Simulation summary

Task: estimate the DFT (r2SCAN) result for Ti₃PdPt₃AlGe₄ in R3m.
Answer: unit-cell volume (hexagonal axes, Z = 3) 628.6 Å³ and volume per atom 17.46 Å³

Q: What does DFT (r2SCAN) give for ScTi₂PtN in I4/mcm?
A: The unit-cell volume (Z = 4) is 288.8 Å³.

Task: estimate the DFT (r2SCAN) result for IrAg2Cu2Al5 in Cm.
Answer: unit-cell volume (Z = 2) 309.6 Å³

Q: What does DFT (r2SCAN) give for Te₇Se₂ in P2/c?
A: The unit-cell volume (Z = 2) is 665.6 Å³.

Task: estimate the DFT (r2SCAN) result for AcAlS3 in Pnma.
Answer: unit-cell volume (Z = 4) 426.6 Å³

Q: What does PET-OMAD-S+D3(BJ) (machine-learned potential) give for In₂Ga₂Se₃Te in Pm?
A: The unit-cell volume is 420.7 Å³, the number of formula units Z is 2 and the volume per atom is 26.29 Å³.

Task: estimate the DFT (r2SCAN) result for Mg₄NiSTe₄ in I4̄.
Answer: unit-cell volume (Z = 2) 591.1 Å³

Q: What does PET-OMat-S (machine-learned potential) give for TaCo₃ in Fmmm?
A: The unit-cell volume (16 atoms) is 195.5 Å³.